DFT results

r2SCAN predicts that HfTiSn (P6_3/mmc, #194) has a spectral position of the reflectivity minimum of 400 nm and a reflectivity at the dip wavelength of 41 %. r2SCAN gives BaZn2Ga6 (P4/mmm, #123) a spectral position of the reflectivity minimum of 630 nm and a reflectivity at the dip wavelength of 73 %. r2SCAN predicts that Ca2Au4ZnGa3 (P-4m2, #115) has a spectral position of the reflectivity minimum of 700 nm and a reflectivity at the dip wavelength of 63 %. r2SCAN predicts that Sr6Sn2Ge (P-62m, #189) has a spectral position of the reflectivity minimum of 410 nm and a reflectivity at the dip wavelength of 37 %. r2SCAN predicts that NaSrB12 (Fm-3m, #225) has a spectral position of the reflectivity minimum of 680 nm and a reflectivity at the dip wavelength of 2 %. r2SCAN gives Sc2Rh4ZnAl (P4/mmm, #123) a spectral position of the reflectivity minimum of 520 nm and a reflectivity at the dip wavelength of 35 %. r2SCAN gives Mo2GaC MAX phase (P63/mmc) a spectral position of the reflectivity minimum of 530 nm and a reflectivity at the dip wavelength of 40 %. r2SCAN+rVV10 predicts that La4Sb3As (Cmmm) has a spectral position of the reflectivity minimum of 600 nm and a reflectivity at the dip wavelength of 34 %. r2SCAN gives ScHfCoCu (F-43m, #216) a spectral position of the reflectivity minimum of 410 nm and a reflectivity at the dip wavelength of 36 %. r2SCAN predicts that NbCo4In (F-43m, #216) has a spectral position of the reflectivity minimum of 520 nm and a reflectivity at the dip wavelength of 50 %. r2SCAN gives CaY3Fe (Pm-3m, #221) a spectral position of the reflectivity minimum of 480 nm and a reflectivity at the dip wavelength of 50 %. r2SCAN gives RhSn4 (Ccce) a spectral position of the reflectivity minimum of 740 nm and a reflectivity at the dip wavelength of 59 %. r2SCAN+rVV10 gives Y6Si2Te3Se (C2/m, #12) a spectral position of the reflectivity minimum of 420 nm and a reflectivity at the dip wavelength of 30 %. r2SCAN predicts that YScCu4 (F-43m, #216) has a spectral position of the reflectivity minimum of 480 nm and a reflectivity at the dip wavelength of 47 %. r2SCAN predicts that KYCu2P2 (P-3m1, #164) has a spectral position of the reflectivity minimum of 460 nm and a reflectivity at the dip wavelength of 30 %. r2SCAN predicts that MgRuZn4 (Immm, #71) has a spectral position of the reflectivity minimum of 670 nm and a reflectivity at the dip wavelength of 46 %.